Simulation summary

Crystal & Symmetry & System & Theory & Mean lattice thermal conductivity κ$_L$ at room temperature (BTE, machine learning potential) [W m-1 K-1] & Largest principal value of the lattice thermal conductivity tensor at room temperature (machine learning interatomic potential, phonon BTE) [W m-1 K-1] & LTC in the most thermally resistive direction at room temperature from the phonon Boltzmann equation with MLIP force constants [W m-1 K-1] & MLIP-based Boltzmann-transport lattice thermal conductivity anisotropy (highest/lowest direction) at room temperature & Average lattice thermal conductivity without isotope scattering at room temperature from the Boltzmann transport equation with a machine-learned interatomic potential [W m-1 K-1] & Average phonon linewidth-to-frequency ratio at room temperature from the Boltzmann transport equation with a machine-learned interatomic potential [%] \\
\hline
SiPS & Pnma & temperature: 300 & Boltzmann equation in PET-MAD, on a structure that the potential relaxed and DFT didn't & 19.53 & 44.55 & 5.75 & 7.75 & 19.97 & 0.63 \\
Y$_2$O$_2$Te & I4/mmm & temperature: 300, grain: 20 & Boltzmann equation in PET-MAD, on a structure that the potential relaxed and DFT didn't & 11.07 & 14.03 & 5.13 & 2.73 & 11.27 & 1.33 \\
HfSi$_2$O$_6$ & C2/c & temperature: 300 & Boltzmann equation in PET-MAD, on a structure that the potential relaxed and DFT didn't & 9.02 & 12.44 & 6.81 & 1.83 & 9.05 & 1.30 \\
MgZnS2 & R3m & temperature: 300 & Boltzmann equation in PET-MAD, on a structure that the potential relaxed and DFT didn't & 18.43 & 19.80 & 15.69 & 1.26 & 19.37 & 0.99 \\
CuPdO$_2$ & Pmmm & temperature: 300 & Boltzmann equation in PET-MAD, on a structure that the potential relaxed and DFT didn't & 41.61 & 58.35 & 31.72 & 1.84 & 44.25 & 0.85 \\
Ba$_3$PbMn$_3$O$_{10}$ & Cmc2$_1$ & temperature: 300 & Boltzmann equation in PET-OMat, on a structure that the potential relaxed and DFT didn't & 1.03 & 1.29 & 0.65 & 2.00 & 1.03 & 4.14 \\
Y$_3$Mg$_4$In$_7$Sn$_4$N$_{18}$ & P3 & temperature: 300, grain: 50 & Boltzmann equation in PET-MAD, on a structure that the potential relaxed and DFT didn't & 16.95 & 17.09 & 16.88 & 1.01 & 17.27 & 0.60 \\